First-principles data

Formula & Symmetry & System & Theory & Result \\
\hline
PdPtGeSi & Pmn2$_1$, No. 31 & - & DFT (PBEsol) & lowest zone-center optical phonon frequency (negative if imaginary) 67.35 1/cm; electron-phonon coupling parameter 0.376; conduction-electron mean free path at 300 K 8.084 nm \\
Cu$_2$BaP$_2$ & I4/mmm, No. 139 & - & DFT (PBEsol) & lowest zone-center optical phonon frequency (negative if imaginary) 79.57 1/cm; basal-plane ρ$_e$-ph at 300 K 22.79 μΩ-cm; phonon resistivity ρ$_{ph}$ parallel to c at T = 300 K 41.49 μΩ-cm; electron-phonon coupling parameter 0.545; conduction-electron mean free path at 300 K 5.426 nm \\
AlIn$_3$P$_3$As & Amm2, No. 38 & - & DFT (PBEsol) & lowest zone-center optical phonon frequency (negative if imaginary) 49.21 1/cm; direction-averaged lattice contribution to the thermal conductivity at 300 K 24.57 W/(m K); Tr(κ$_L$)/3 at 300 K with zero isotopic mass variance 24.65 W/(m K) \\
CaMo2O5 & P21/m & +3% biaxial strain in the (100) plane & DFT (r2SCAN) & lowest zone-center optical phonon frequency (negative if imaginary) -86.44 1/cm \\
YCaSe$_2$ & P6$_3$/mmc, No. 194 & - & DFT (PBEsol) & lowest zone-center optical phonon frequency (negative if imaginary) 56.30 1/cm \\
AgCuPS4 & I-4 & - & DFT (LDA) & lowest zone-center optical phonon frequency (negative if imaginary) 60.05 1/cm \\
Sn$_2$GaAlZn$_4$Ba$_2$ & Amm2, No. 38 & - & DFT (r2SCAN) & lowest zone-center optical phonon frequency (negative if imaginary) 43.65 1/cm \\
InCdCrF$_6$ & P312, No. 149 & - & hybrid DFT (HSE06) & lowest zone-center optical phonon frequency (negative if imaginary) 49.29 1/cm \\
PoAlGaSe$_4$ & I$\bar{4}$, No. 82 & - & PET-MAD-S 1.6 (machine-learned potential) & lowest zone-center optical phonon frequency (negative if imaginary) 82.81 1/cm \\
AgCuSb & P4/nmm, No. 129 & - & PET-OMat-S (machine-learned potential) & lowest zone-center optical phonon frequency (negative if imaginary) 58.74 1/cm \\
GaIn$_3$YN$_5$ & R3m, No. 160 & - & DFT (r2SCAN) & lowest zone-center optical phonon frequency (negative if imaginary) 39.64 1/cm \\
PtNb & P4/mmm, No. 123 & on the lattice of NbRh & DFT (r2SCAN) & lowest zone-center optical phonon frequency (negative if imaginary) 163.2 1/cm \\
SnCaF$_6$ & P312, No. 149 & at 8 GPa & DFT (PBEsol) & lowest zone-center optical phonon frequency (negative if imaginary) 50.81 1/cm; average ε$_∞$ 2.304; isotropically averaged refractive index n(λ → ∞) 1.518; birefringence (n$_e$ − n$_o$) 0.024 \\
TlY$_3$ & Pm$\bar{3}$m, No. 221 & -1.5% biaxial strain in the (111) plane & DFT (PBEsol) & lowest zone-center optical phonon frequency (negative if imaginary) 85.20 1/cm \\
V$_2$RbCsN$_4$ & F$\bar{4}$3m, No. 216 & +1% uniaxial strain along [110] & PET-OMAD-S (machine-learned potential) & lowest zone-center optical phonon frequency (negative if imaginary) 40.58 1/cm \\
InAl$_2$AsBi$_2$ & P3m1, No. 156 & on the lattice of InAl2AsSb2 & PET-MAD-S 1.6 (machine-learned potential) & lowest zone-center optical phonon frequency (negative if imaginary) 26.91 1/cm \\
Al$_2$Se$_5$ & I4/m, No. 87 & +1% biaxial strain in the (001) plane, other dimensions held & DFT (r2SCAN) & lowest zone-center optical phonon frequency (negative if imaginary) 88.63 1/cm; average ε$_∞$ 7.992; isotropically averaged refractive index n(λ → ∞) 2.827; birefringence (n$_e$ − n$_o$) -0.711 \\
CsScMnCl6 & P312 & - & DFT (r2SCAN) & lowest zone-center optical phonon frequency (negative if imaginary) 45.78 1/cm \\
ordered Ga$_{0.25}$In$_{0.75}$As & P2/m, No. 10 & at 3 GPa & DFT (r2SCAN) & lowest zone-center optical phonon frequency (negative if imaginary) 36.42 1/cm \\
Pt$_3$Ca$_2$Si & R$\bar{3}$m, No. 166 & - & DFT (PBEsol) & lowest zone-center optical phonon frequency (negative if imaginary) 78.01 1/cm; basal-plane ρ$_e$-ph at 300 K 28.93 μΩ-cm; phonon resistivity ρ$_{ph}$ parallel to c at T = 300 K 13.18 μΩ-cm; electron-phonon coupling parameter 0.449; conduction-electron mean free path at 300 K 7.249 nm \\
CdIr$_7$ & Fm$\bar{3}$m, No. 225 & - & hybrid DFT (HSE06) & lowest zone-center optical phonon frequency (negative if imaginary) 74.18 1/cm \\
ordered CdS$_{0.2}$Se$_{0.8}$ & R3m, No. 160 & - & DFT (PBEsol) & lowest zone-center optical phonon frequency (negative if imaginary) 24.33 1/cm \\
TiZnN$_2$ & I$\bar{4}$2d, No. 122 & +2.25% shear strain between [001] and [100] & DFT (PBEsol) & lowest zone-center optical phonon frequency (negative if imaginary) 151.7 1/cm; average ε$_∞$ 8.209; isotropically averaged refractive index n(λ → ∞) 2.865 \\
ordered Hf$_{0.5}$Ti$_{0.5}$Li & P4mm, No. 99 & - & MACE-MPA-0 (machine-learned potential) & lowest zone-center optical phonon frequency (negative if imaginary) 124.0 1/cm \\
AlGa$_2$BN$_4$ & P3m1, No. 156 & - & hybrid DFT (HSE06) & lowest zone-center optical phonon frequency (negative if imaginary) 117.9 1/cm \\
monoclinic V$_6$C$_5$ & C2/m, No. 12 & - & DFT (r2SCAN) & lowest zone-center optical phonon frequency (negative if imaginary) 231.6 1/cm \\
Hg2Cd3S4Se & R3m & +2% biaxial strain in the (0001) plane & PET-OMat-S (machine-learned potential) & lowest zone-center optical phonon frequency (negative if imaginary) 22.92 1/cm \\
PtNa$_2$I$_6$ & R$\bar{3}$, No. 148 & -1.5% uniaxial strain along [11-20] & rVV10 & lowest zone-center optical phonon frequency (negative if imaginary) 35.65 1/cm \\
PdRb$_2$F$_3$Cl & Amm2, No. 38 & +2.25% shear strain between [001] and [010] & DFT (r2SCAN) & lowest zone-center optical phonon frequency (negative if imaginary) 68.48 1/cm \\
In$_4$NAs$_3$ & Amm2, No. 38 & - & DFT (r2SCAN) & lowest zone-center optical phonon frequency (negative if imaginary) 39.26 1/cm \\
AlGa$_2$Ir$_3$ & P4/mmm, No. 123 & - & hybrid DFT (HSE06) & lowest zone-center optical phonon frequency (negative if imaginary) 73.81 1/cm \\
Ga$_4$In$_2$NP$_4$As & P1, No. 1 & +1% biaxial strain in the (100) plane, other dimensions held & DFT (r2SCAN) & lowest zone-center optical phonon frequency (negative if imaginary) 69.98 1/cm \\